Calculated properties

Crystal & Symmetry & Theory & Result \\
\hline
CuNb & P-6m2, #187 & SCAN & unit cell volume (2 atoms) 30.02 Å³ \\
CuNiSr2 & R3m, #160 & SCAN+rVV10 & unit-cell volume (hexagonal axes, Z = 3) 351.1 Å³ \\
chalcopyrite magnesium germanium diphosphide & - & PET-MAD-S 1.6 (machine-learned potential) & cell volume (Z = 4) 354.9 Å³; volume per atom 22.18 Å³ \\
ZnBe3Se4 & P-43m, #215 & AM05 & cell volume V (8 atoms) 146.9 Å³ \\
SnGe2O6 & C222 & rigid-ion Morse (force field) & unit cell volume 345.7 Å³; number of atoms in the cell 18 \\
Fe13Sn3 & Pm-3m & PBEsol & unit-cell volume (Z = 1) 200.7 Å³; volume per atom 12.54 Å³ \\
InTi3N & Pm-3m, #221 & r2SCAN+rVV10 & volume of the unit cell (Z = 1) 73.15 Å³ \\
Cr2MoZrC2 & P4mm, #99 & r2SCAN & unit cell volume (6 atoms) 70.80 Å³ \\
TaTi3Si4 & Pm & r2SCAN & unit-cell volume (Z = 1) 118.3 Å³ \\
GaZn2Mg6N & P4/mmm, #123 & PBE & unit cell volume (Z = 1) 208.3 Å³; volume per atom 20.83 Å³ \\
AlIrTi & P63/mmc, #194 & r2SCAN & unit cell volume 89.04 Å³; number of formula units Z 2 \\
AlInPAs & P3m1, #156 & PBEsol & cell volume V (4 atoms) 96.26 Å³ \\
Ni2PaB2 & I4/mmm, #139 & r2SCAN & conventional cell volume 116.6 Å³; number of formula units Z 2 \\
VInSr2O6 & Fm-3m, #225 & r2SCAN & unit cell volume (40 atoms) 504.4 Å³ \\
CdIn2Se4 & Ama2 & PET-MAD-S 1.6 (machine-learned potential) & cell volume 823.0 Å³; number of formula units Z 4 \\
AgPd5 & C2/m, #12 & r2SCAN & conventional cell volume (12 atoms) 183.4 Å³; volume per atom 15.28 Å³ \\